Simulation summary

[PET-OMat-S (machine-learned potential)] SiTa in I-4m2: cell volume V = 67.31 Å³, number of atoms in the cell = 4
[PBEsol] ordered Nb0.25Ta0.75 in P4/mmm: cell volume V = 70.59 Å³, number of atoms in the cell = 4, volume per atom = 17.65 Å³
[PBEsol] orthorhombic O4SnW: cell volume V (Z = 4) = 326.4 Å³, volume per atom = 13.60 Å³
[PET-OMAD-S+D3(BJ) (machine-learned potential)] GeS2Se6Sn3 in P-3m1: cell volume V (12 atoms) = 263.9 Å³
[PBEsol] zinc blende boron monophosphide: cell volume V = 92.50 Å³, number of atoms in the cell = 8, volume per atom = 11.56 Å³
[r2SCAN] La6Zn2O6Te2Se3 in Imm2: cell volume V (Z = 2) = 827.6 Å³
[PET-OMat-S (machine-learned potential)] Al6TaW in Cmmm: cell volume V (Z = 2) = 249.3 Å³
[r2SCAN] Cu3Ni2 in C2/m: cell volume V (10 atoms) = 110.0 Å³
[vdW-DF3-opt2] aluminium nitride (AlN): cell volume V = 42.08 Å³, number of atoms in the cell = 4, volume per atom = 10.52 Å³
[r2SCAN] Cr2O12Sr3W2 in R-3m: cell volume V (hexagonal axes, 57 atoms) = 700.5 Å³
[PBEsol] Hg3SSe2 in Imm2: cell volume V = 331.5 Å³, number of formula units Z = 2
[PET-OMat-S (machine-learned potential)] ordered Hf0.5Ti0.5O2 in I41/a: cell volume V = 259.3 Å³, number of atoms in the cell = 24
[revTPSS] Fe3Sn in Pm-3m: cell volume V = 53.29 Å³, number of atoms in the cell = 4
[r2SCAN] Ba2NbO6Pb in P4/mmm: cell volume V (10 atoms) = 157.0 Å³, volume per atom = 15.70 Å³
[PBE+U] CoF5KNa in C2/m: cell volume V (Z = 4) = 461.4 Å³, volume per atom = 14.42 Å³
[r2SCAN] HfLi4Na4O8Ti in P-1: cell volume V (18 atoms) = 204.1 Å³